We ran DFT (LDA) on MgScPtAg in F-43m and found that its density of states within about 0.2 eV of the Fermi energy is 0.550 states/eV per atom and its mean Fermi velocity ⟨vF⟩ is 6.303 10⁵ m/s.
When NaIrTe2 in P-3m1, no. 164 is calculated with DFT-PBEsol, the orientationally averaged effective hole mass (harmonic average) is 0.481 m₀, the Hill-averaged shear modulus GH is 27.41 GPa, the E_VRH is 69.53 GPa, the C11 is 125.1 GPa and the C12 is 40.89 GPa.
When an As-on-Al antisite defect in AgAl3As2Se2 in P-4m2, no. 115 (crystallographic site 1d, (x, y, z) = (0, 0, 0.5)) is calculated with hybrid DFT (HSE06) (remark: further charges may be stable), the (+1/0) thermodynamic transition level above the valence band edge is 0.94 eV and the donor ionization energy (+1/0) is 1.12 eV.
When CaCoMnGe2 in I-4m2, no. 119 (under biaxial strain of +1.5% in the (001) plane) is calculated with DFT-PBEsol, the net magnetic moment μ is 0.44 Bohr magnetons per atom.
When Zr2Fe3Ni4 in C2/m, no. 12 is calculated with DFT (r2SCAN), the stiffness coefficient c46 is 6.9 GPa.
When NaLi2CoF6 in P1 is calculated with r2SCAN+U, the average Bader charge of Na is 0.90 e, the average Bader charge of Li is 0.92 e, the average Bader charge of Co is 1.99 e and the average Bader charge of F is -0.79 e.
We ran r2SCAN+rVV10 on C14H20BN in P2_1/m, no. 11 and found that its unsigned quadrupole coupling constant (QCC) of N is 2.31 MHz and its N NQR frequency ν_NQR (highest line) is 1.75 MHz.
When K2Fe(SO4)2·2H2O in P-1, no. 2 is calculated with r2SCAN+U, the stiffness coefficient c45 is 0.6 GPa, the stiffness coefficient c46 is 1.6 GPa and the stiffness coefficient c56 is 7.2 GPa.